{"compound": "Mn2VO7P", "space_group": "Cm, monoclinic", "method": "r2SCAN+U", "C11 [GPa]": 91.0, "C12 [GPa]": 70.1, "C13 [GPa]": 91.7, "C22 [GPa]": 153, "C23 [GPa]": 101, "C33 [GPa]": 177}
{"compound": "intermetallic Ti6RuRh5", "space_group": "Immm, orthorhombic", "method": "DFT (r2SCAN)", "remark": "elastically unstable", "C44 [GPa]": 57.3, "C55 [GPa]": -6.7, "C66 [GPa]": 64.0}
{"compound": "intermetallic Ti3Fe2Ni", "space_group": "P4/mmm, tetragonal", "method": "DFT (r2SCAN)", "C11 [GPa]": 250, "C12 [GPa]": 95.7, "C13 [GPa]": 88.4, "C33 [GPa]": 257, "C44 [GPa]": 62.5, "C66 [GPa]": 58.6}
{"compound": "intermetallic V2Co3Ni3", "space_group": "Pmmm, orthorhombic", "method": "DFT (r2SCAN)", "C44 [GPa]": 160, "C55 [GPa]": 160, "C66 [GPa]": 169}
{"compound": "bismuth copper sulfide (Bi5CuS8)", "space_group": "C2, monoclinic", "method": "DFT (r2SCAN)", "C11 [GPa]": 73.5, "C12 [GPa]": 36.2, "C13 [GPa]": 33.5, "C22 [GPa]": 85.0, "C23 [GPa]": 21.6, "C33 [GPa]": 65.3}
{"compound": "Ti8O2N3", "space_group": "C2/m, monoclinic", "method": "DFT (r2SCAN)", "remark": "elastically unstable", "C11 [GPa]": 328, "C12 [GPa]": 119, "C13 [GPa]": 142, "C22 [GPa]": 347, "C23 [GPa]": 138, "C33 [GPa]": 340}
{"compound": "Cs2Ce2S5", "space_group": "Cmce", "method": "r2SCAN+rVV10", "C11 [GPa]": 73.5, "C12 [GPa]": 18.1, "C13 [GPa]": 18.4, "C22 [GPa]": 79.3, "C23 [GPa]": 49.2, "C33 [GPa]": 79.2}
{"compound": "C19H16O2", "space_group": "P-1, triclinic", "method": "r2SCAN+rVV10", "C11 [GPa]": 20.1, "C12 [GPa]": 6.4, "C13 [GPa]": 5.4, "C22 [GPa]": 22.6, "C23 [GPa]": 10.5, "C33 [GPa]": 26.4}